Computed values

r2SCAN gives KSmF₄ (#62) a compression modulus of 69 GPa. PET-MAD-S 1.6 (machine-learned potential) predicts that ZnPtSb (F-43m) has a compression modulus of 100 GPa. r2SCAN gives Ba2Rh3IrGe4 (P-4m2) a compression modulus of 73 GPa. r2SCAN gives Ti₄VZn₅ (#47) a compression modulus of 115 GPa. r2SCAN+rVV10 predicts that Sm(NO₃)₃·6H₂O (#2) has a compression modulus of 22 GPa. PET-OMAD-S (machine-learned potential) predicts that ZrNb2AlC2 (P63/mmc) has a compression modulus of 170 GPa. r2SCAN+rVV10 gives Ga₂TeSeS (#9) a compression modulus of 35 GPa. r2SCAN predicts that Al2AsS4 (P4/nnc) has a compression modulus of 26 GPa.